Crystal  Space group  System  Method  Migration barrier [eV]
MgP$_{4}$  P2$_{1}$/c  migration of the Mg vacancy, ion charge: 2, path: the easiest  r2SCAN on a learned potential's paths  1.84